Calculated properties

trigonal Mo₅W (space group No. 164); hybrid DFT (HSE06); unit cell volume: 92.90 Å³; number of formula units Z: 1
LiAlS2 (space group R3m); PET-MAD-S 1.6 (machine-learned potential); unit cell volume (hexagonal axes): 207.7 Å³; number of formula units Z: 3
tetragonal AuPtZn₂ (space group No. 123); DFT (r2SCAN); unit cell volume (Z = 1): 59.72 Å³
monoclinic Bi₇O₄₈Ru₁₆Sn (space group No. 8); DFT (r2SCAN); unit cell volume (144 atoms): 1799 Å³; volume per atom: 12.49 Å³
rhombohedral Al₂AsB₃P₄ (space group No. 160); PET-MAD-S 1.6 (machine-learned potential); unit cell volume (hexagonal axes, Z = 3): 461.9 Å³
Nb4Au (space group Fmmm); BEEF-vdW; unit cell volume (20 atoms): 362.1 Å³
Na6ZnBr8 (space group Fm-3m); r2SCAN+rVV10; unit cell volume (Z = 4): 1594 Å³
cubic IrNi₁₆Rh₃W₄ (space group No. 215); DFT (r2SCAN); unit cell volume (Z = 1): 279.2 Å³
tetragonal Al₂SrTe₄ (space group No. 97); DFT (PBEsol); unit cell volume: 448.2 Å³; number of atoms in the cell: 14
tetragonal Cl₆Cs₂PbSn (space group No. 123); DFT (PBE); unit cell volume (Z = 1): 368.5 Å³
Ca2ZnCdAs2 (space group P2/m); DFT (PBEsol); unit cell volume (12 atoms): 283.9 Å³
monoclinic C₅Ta₂Ti₂V (space group No. 8); MACE-MPA-0 (machine-learned potential); unit cell volume (Z = 2): 206.8 Å³